Simulation summary

compound, space group, method, result
C24H32CuN4O6, P-1, r2SCAN+rVV10 shifted to the HSE06 gap, refractive index at long wavelengths 1.67; electronic permittivity 2.79; refractive index at 589 nm 1.70; birefringence at long wavelengths 0.250; birefringence at 589 nm 0.272; Abbe number 35
cubic RbPaS3, Pm-3m, r2SCAN+rVV10 shifted to the HSE06 gap, refractive index at long wavelengths 2.60; electronic permittivity 6.77; refractive index at 589 nm 3.63; onset of direct absorption at 1 per μm 2.13 eV; calculated onset above band gap 0.00 eV; onset of direct absorption at 10 per μm 2.18 eV
monoclinic PbV(PO4)2, C2/m, r2SCAN+U shifted to the HSE06 gap, refractive index at long wavelengths 1.93; electronic permittivity 3.72; refractive index at 589 nm 1.99; birefringence at long wavelengths 0.141; birefringence at 589 nm 0.169; Abbe number 20
Rb2NbO2F3, Pnma, r2SCAN shifted to the HSE06 gap, refractive index at long wavelengths 1.67; electronic permittivity 2.78; refractive index at 589 nm 1.69; birefringence at long wavelengths 0.092; birefringence at 589 nm 0.102; Abbe number 37
CuCd2GaSe4, I-42m, r2SCAN+rVV10 shifted to the HSE06 gap, refractive index at long wavelengths 2.67; electronic permittivity 7.11; refractive index at 589 nm 2.86; birefringence at long wavelengths 0.022; birefringence at 589 nm 0.085; onset of direct absorption at 1 per μm 1.42 eV
cubic CsUO3, Pm-3m, r2SCAN+U shifted to the HSE06 gap, refractive index at long wavelengths 2.10; electronic permittivity 4.43; refractive index at 589 nm 2.16; Abbe number 26; onset of direct absorption at 1 per μm 4.60 eV; calculated onset above band gap 0.91 eV
monoclinic Na3Bi2SbS6, C2/m, r2SCAN shifted to the HSE06 gap with spin–orbit coupling, refractive index at long wavelengths 3.05; electronic permittivity 9.27; refractive index at 589 nm 3.72; birefringence at long wavelengths 0.302; birefringence at 589 nm 0.741; onset of direct absorption at 1 per μm 1.68 eV
trigonal KMnSbI6, P312, r2SCAN+U+rVV10 shifted to the HSE06 gap, refractive index at long wavelengths 2.29; electronic permittivity 5.24; refractive index at 589 nm 2.51; birefringence at long wavelengths 0.078; birefringence at 589 nm 0.122; Abbe number 6.6
trigonal PbPdTeO6, P-31c, r2SCAN shifted to the HSE06 gap, refractive index at long wavelengths 2.39; electronic permittivity 5.72; refractive index at 589 nm 2.62; birefringence at long wavelengths 0.128; birefringence at 589 nm 0.137; onset of direct absorption at 1 per μm 2.66 eV
tetragonal Cs2ReClF5, I4mm, r2SCAN shifted to the HSE06 gap, refractive index at long wavelengths 1.56; electronic permittivity 2.44; refractive index at 589 nm 1.58; birefringence at long wavelengths 0.052; birefringence at 589 nm 0.057; Abbe number 59
double perovskite Sr2EuSbO6, -, r2SCAN shifted to the HSE06 gap, refractive index at long wavelengths 1.83; electronic permittivity 3.35; refractive index at 589 nm 1.86; birefringence at long wavelengths 0.013; birefringence at 589 nm 0.016; Abbe number 38
Cs5AtBr4, Immm, r2SCAN+rVV10 shifted to the HSE06 gap, refractive index at long wavelengths 1.66; electronic permittivity 2.76; refractive index at 589 nm 1.69; birefringence at long wavelengths 0.002; birefringence at 589 nm 0.002; Abbe number 31